{"compound": "SnSi3O8", "space_group": "P-4m2", "method": "r²SCAN", "unit cell volume [Å³]": 232.0, "number of formula units Z": 1}
{"compound": "orthorhombic potassium cadmium fluoride", "method": "r²SCAN", "unit cell volume (Z = 4) [Å³]": 323.6}
{"compound": "Mg2S4SeZn3", "space_group": "#8", "method": "r²SCAN", "unit cell volume [Å³]": 428.1, "number of atoms in the cell": 20}
{"compound": "Fe2GeSi", "space_group": "#123", "method": "r²SCAN+rVV10", "unit cell volume (4 atoms) [Å³]": 43.32}
{"compound": "TiW", "space_group": "#65", "method": "GGA-PBE", "unit cell volume [Å³]": 64.30, "number of atoms in the cell": 4, "volume per atom [Å³]": 16.07}
{"compound": "Cu5MgO8", "space_group": "#216", "method": "r²SCAN", "unit cell volume [Å³]": 562.8, "number of atoms in the cell": 56, "volume per atom [Å³]": 10.05}
{"compound": "Li2MgS4Si", "space_group": "#40", "method": "PET-OMat-S (machine-learned potential)", "unit cell volume (Z = 4) [Å³]": 674.1, "volume per atom [Å³]": 21.07}
{"compound": "rock-salt BaO", "space_group": "Fm-3m", "method": "PET-OMat-S (machine-learned potential)", "unit cell volume (8 atoms) [Å³]": 176.6, "volume per atom [Å³]": 22.08}
{"compound": "As4LaPd4Sr3", "space_group": "#12", "method": "SevenNet-0 (machine-learned potential)", "unit cell volume [Å³]": 569.3, "number of formula units Z": 2, "volume per atom [Å³]": 23.72}
{"compound": "TiZr", "space_group": "#164", "method": "PET-MAD-S 1.6 (machine-learned potential)", "unit cell volume (4 atoms) [Å³]": 82.33}
{"compound": "I12Mg5Mn", "space_group": "#12", "method": "r²SCAN+U+rVV10", "unit cell volume (Z = 2) [Å³]": 1233, "volume per atom [Å³]": 34.26}
{"compound": "L12 TiPd3", "space_group": "Pm-3m", "method": "GGA-PBEsol", "unit cell volume [Å³]": 57.84, "number of formula units Z": 1}
{"compound": "rhombohedral bismuth", "space_group": "#166", "method": "GGA-PBEsol", "unit cell volume (hexagonal axes) [Å³]": 206.3, "number of atoms in the cell": 6}
{"compound": "CuPt9Ta2", "space_group": "#123", "method": "r²SCAN", "unit cell volume [Å³]": 183.0, "number of formula units Z": 1}
{"compound": "Cu2P", "space_group": "#225", "method": "optB86b-vdW", "unit cell volume (12 atoms) [Å³]": 163.6, "volume per atom [Å³]": 13.63}
{"compound": "rubidium selenide", "space_group": "#136", "method": "GGA-PBE", "unit cell volume [Å³]": 322.1, "number of atoms in the cell": 6, "volume per atom [Å³]": 53.69}
{"compound": "CaCl2", "space_group": "I41/amd", "method": "HSE", "unit cell volume (12 atoms) [Å³]": 379.1, "volume per atom [Å³]": 31.59}
{"compound": "Cu2ReZn", "space_group": "#123", "method": "GGA-PBEsol", "unit cell volume [Å³]": 50.50, "number of atoms in the cell": 4}
{"compound": "CNTiV", "space_group": "#160", "method": "AM05", "unit cell volume (hexagonal axes, Z = 3) [Å³]": 108.9, "volume per atom [Å³]": 9.072}
{"compound": "At2Zn", "space_group": "#137", "method": "r²SCAN+D4+SOC", "unit cell volume [Å³]": 241.1, "number of formula units Z": 2}
{"compound": "CGaSc3", "space_group": "#221", "method": "PET-OMat-S (machine-learned potential)", "unit cell volume [Å³]": 90.16, "number of atoms in the cell": 5, "volume per atom [Å³]": 18.03}
{"compound": "SbAuNiSn", "space_group": "P3m1", "method": "r²SCAN", "unit cell volume [Å³]": 79.59, "number of formula units Z": 1}
{"compound": "magnesium hexafluorotitanate", "space_group": "#225", "method": "r²SCAN", "unit cell volume (32 atoms) [Å³]": 454.4}
{"compound": "HfMgZn4", "space_group": "Pmma", "method": "PET-MAD-S 1.6 (machine-learned potential)", "unit cell volume (Z = 2) [Å³]": 192.6, "volume per atom [Å³]": 16.05}
{"compound": "Al3Cu2Mn", "space_group": "#123", "method": "r²SCAN", "unit cell volume [Å³]": 78.90, "number of formula units Z": 1}
{"compound": "Au2S4SnZn", "space_group": "#121", "method": "PBEsol+D3(BJ)", "unit cell volume (16 atoms) [Å³]": 346.8}
{"compound": "CaNiMoO6", "space_group": "P-1", "method": "r²SCAN+U", "unit cell volume [Å³]": 858.2, "number of formula units Z": 8}
{"compound": "HgLi4S3", "space_group": "#12", "method": "HSEsol", "unit cell volume (16 atoms) [Å³]": 309.9, "volume per atom [Å³]": 19.37}
{"compound": "NOTi4", "space_group": "#109", "method": "r²SCAN", "unit cell volume [Å³]": 293.5, "number of atoms in the cell": 24}
{"compound": "Ba2HfOS3", "space_group": "#71", "method": "optB88-vdW", "unit cell volume (Z = 2) [Å³]": 341.7}
{"compound": "HfSe6SnW", "space_group": "#1", "method": "r²SCAN+rVV10", "unit cell volume [Å³]": 1922, "number of atoms in the cell": 72}
{"compound": "Hf3Pd2Si4Ta", "space_group": "#8", "method": "MACE-MPA-0 (machine-learned potential)", "unit cell volume (Z = 2) [Å³]": 323.5}